Calculated properties

Crystal	Space group	Method	Result
LuGaO3	Pm-3m	DFT-HSE06	volume of the conventional unit cell (Z = 1) 53.94 Å³
Na2CuO2	Immm	DFT-PBE	volume of the conventional unit cell (Z = 2) 135.5 Å³
CsAcTeSe	R3m	r²SCAN+D3(BJ)-ATM	volume of the conventional unit cell (hexagonal axes) 505.5 Å³; number of formula units Z 3
TaIr	I4_1/amd	DFT (LDA)	volume of the conventional unit cell (Z = 4) 122.8 Å³
Na2LiCoH6	Fm-3m	DFT-r2SCAN	volume of the conventional unit cell (40 atoms) 343.5 Å³
Mg8V5O16	C2/m	DFT-r2SCAN	volume of the conventional unit cell (58 atoms) 577.1 Å³; volume per atom 9.950 Å³
NbMo3S8	Cm	rVV10	volume of the conventional unit cell (Z = 2) 448.9 Å³; volume per atom 18.70 Å³
LiAc2RuO6	C2/m	DFT-r2SCAN	volume of the conventional unit cell (20 atoms) 253.0 Å³
TiMoSiC3	P3m1	optB88-vdW	volume of the conventional unit cell (12 atoms) 146.8 Å³; volume per atom 12.24 Å³
SrZn2AlSi	I4mm	DFT-PBEsol	volume of the conventional unit cell 192.8 Å³; number of formula units Z 2
La2CoSi	P2_1/m	DFT-r2SCAN	volume of the conventional unit cell 202.2 Å³; number of atoms in the cell 8
Gd3MnB7	Cmcm	DFT-r2SCAN	volume of the conventional unit cell (44 atoms) 517.0 Å³